When PbTaSe₂ (space group P-6m2) is calculated with r2SCAN meta-GGA, the wavelength of the dip in R(λ) is 530 nm and the reflectance at the dip is 36 %.
We ran r2SCAN meta-GGA on a Ba₅Sb₂O₂(010) slab (space group Ima2) and found that its surface energy is 0.47 J/m².
When PtSSe/ZrSeS bilayer is calculated with r2SCAN+rVV10, the binding energy between the layers is 14.2 meV/Å², the interlayer spacing is 3.39 Å and the interface dipole energy is -0.0702 eV.
When monolayer MoSi2N4 on In(101) is calculated with r2SCAN+rVV10, the energy per unit area to separate the interface into unrelaxed slabs is 0.312 J/m², the interfacial spacing is 3.54 Å, the WF of the contact is 3.93 eV and the vacuum level shift on adding the 2D layer is -0.248 eV.